Calculated properties

compound & symmetry & system & theory & result \\
\hline
AuF$_4$Pd & C2/c & - & DFT-r2SCAN & log moment slope with log volume -0.75; hydrostatic bulk modulus 31.2 GPa \\
CdMgS$_4$Zn$_2$ & I-42m & -1.5% uniaxial strain parallel to [110] & DFT-HSE06 & calculated smallest direct gap 3.185 eV \\
MnGa2Se4 & I-4 & at 600 K & DFT-r2SCAN & median free path (heat carriers) 42 nm; median speed (heat carriers) 2.0 km/s; median lifetime (heat carriers) 19 ps \\
Ba$_3$Lu$_2$O$_5$Te & P4/mmm & - & DFT-r2SCAN & electrons per atom (filled shells, Ba 5p) 5.9; band centre from the valence band top (filled shells, Ba 5p) -12.29 eV; electrons per atom (filled shells, Lu 5d) 1.4; band centre from the valence band top (filled shells, Lu 5d) -3.18 eV; electrons per atom (filled shells, Lu 4f) 14; band centre from the valence band top (filled shells, Lu 4f) -2.67 eV \\
As$_3$Bi & Pmm2 & - & r²SCAN+rVV10 & unscreened plasma energy of free electrons 1.94 eV; least unscreened plasma energy over polarisations 1.31 eV; lowest plasmon 17.53 eV; sunlight absorbed by an opaque piece 37 %; daylight through a 10 nm film 14 %; width of hyperbolic range 0.22 eV \\
Au$_3$BaGa$_4$ & P4/mmm & - & DFT-r2SCAN & shear modulus 22.9 GPa; Young's modulus 62.1 GPa; Poisson ratio 0.36; density 9.70 g/cm³; hydrostatic bulk modulus 72.7 GPa; universal anisotropy index 0.84 \\
La2Zn2N3 & C2/m & - & DFT-r2SCAN & resistivity times mean free path along worst axis 135 ×10⁻¹⁶ Ω m² \\
CaIr$_4$Si$_3$ & P4/mmm & - & DFT-r2SCAN & plasma frequency 5.10 eV; rms Fermi velocity 6.78 ×10⁵ m/s; resistivity times mean free path 13.8 ×10⁻¹⁶ Ω m²; lowest plasma frequency 4.72 eV; highest plasma frequency 5.28 eV; resistivity times mean free path along best axis 13.4 ×10⁻¹⁶ Ω m² \\
(010)-oriented BiNb$_2$O$_8$Sb surface & P2$_1$ & - & DFT-r2SCAN & surface energy 0.62 J/m² \\
InLa$_3$Sn$_4$ & Fmm2 & - & DFT-r2SCAN & states at Fermi level with spin-orbit coupling 0.15 per eV per atom \\
double perovskite InO$_6$ReSr$_2$ & - & - & DFT-r2SCAN & nearest neighbours (Re–O) 1.95 Å; nearest neighbours (In–O) 2.12 Å; nearest neighbours (Sr–O) 2.51 Å \\
Ag2CuSiTe4 & I-4 & - & r²SCAN+rVV10 & elastic constant (C11) 63.7 GPa; elastic constant (C12) 52.8 GPa; elastic constant (C13) 49.5 GPa; elastic constant (C33) 59.5 GPa; elastic constant (C44) 15.8 GPa; elastic constant (C66) 20.0 GPa \\